B1 CaS
functional: vdW-DF2
unit cell volume (8 atoms): 192.7 Å³

orthorhombic CdP2
functional: PET-MAD-S 1.6 (machine-learned potential)
volume of the unit cell (12 atoms): 280.4 Å³
volume per atom: 23.36 Å³

NdAlGe (space group I41md)
functional: HSEsol
cell volume V (Z = 4): 259.3 Å³

MoW2O9 (space group Cmmm)
functional: DFT-PBE
volume of the unit cell (Z = 2): 369.5 Å³

TlMgCsTe2 (space group C2/m)
functional: DFT-HSE06
volume of the conventional unit cell (Z = 4): 844.1 Å³

La2MgCa (space group Pmm2)
functional: DFT-HSE06
unit cell volume (4 atoms): 141.6 Å³
volume per atom: 35.39 Å³

FeAgSe2 (space group R3m)
functional: r²SCAN+rVV10
cell volume (hexagonal axes, Z = 3): 285.1 Å³

Ti4BaO3N3 (space group I4/mmm)
functional: DFT-r2SCAN
unit cell volume (44 atoms): 513.5 Å³
volume per atom: 11.67 Å³